Simulation summary

NbSiC2 (R3m); PET-OMAD-S (machine-learned potential); unit cell volume (hexagonal axes, 12 atoms) 146.0 Å³
LuRuZn$_2$ (I4/mmm); DFT-PBEsol; unit cell volume (Z = 2) 125.5 Å³
Ti$_2$CN (Pmmn); DFT-PBEsol; volume of the unit cell 76.67 Å³; number of atoms in the cell 8; volume per atom 9.584 Å³
Ge$_3$S$_5$Te (P31m); r²SCAN+rVV10; conventional cell volume 193.3 Å³; number of formula units Z 1; volume per atom 21.48 Å³
Ti$_3$AuIn$_2$ (P4/mmm); DFT-r2SCAN; unit cell volume 109.4 Å³; number of formula units Z 1
Ba$_3$ZnNb$_2$O$_9$ (P$\bar{3}$m1); DFT-r2SCAN; volume of the conventional unit cell 206.5 Å³; number of atoms in the cell 15
Hf$_4$ZrNbSi$_4$ (P4/m); DFT-r2SCAN; unit cell volume 177.1 Å³; number of atoms in the cell 10
Nb$_2$Mn (I4/mmm); DFT-r2SCAN; unit cell volume 93.54 Å³; number of formula units Z 2; volume per atom 15.59 Å³
RbTaN$_2$ (R$\bar{3}$m); DFT-r2SCAN; cell volume (hexagonal axes) 174.8 Å³; number of atoms in the cell 12; volume per atom 14.57 Å³
Mg27Cd8SnTe36 (Pm); HSEsol; cell volume (Z = 1) 2397 Å³; volume per atom 33.29 Å³
KAsF6 (C2/m); DFT-r2SCAN; unit cell volume 240.1 Å³; number of formula units Z 2; volume per atom 15.01 Å³
CaAuP (Cmcm); BEEF-vdW; unit cell volume 260.0 Å³; number of formula units Z 4